Calculations on cubic hafnium(IV) nitride (+1.2% uniaxial strain along [111]) with DFT (PBEsol) yield a reciprocal of the direction-averaged inverse hole effective mass of 0.564 m_0, an E_strained − E_unstrained of 1.636 meV per atom and an axial stress under uniaxial loading (tensile positive) of 4.089 GPa. With r2SCAN+D3(BJ), we obtain for BeMgCd2Se4 (space group P-42m, #111) a reciprocal of the direction-averaged inverse hole effective mass of 0.412 m_0.